Simulation summary

Q: What does HSE06, on the structure from r2SCAN+rVV10 give for CrMo7Te16 (P-6m2)?
A: The HSE06 electronic dielectric constant is 15.79.

Task: estimate the HSE06, on the structure from r2SCAN result for AlN (R-3c).
Answer: HSE06 electronic dielectric constant 3.41
In the lab, AlN (P63mc) shows an electronic permittivity of 4.6.